First-principles data

## CdSeO4·H2O (space group P21/c)
r²SCAN results
elastic constant (C46): -1.6 GPa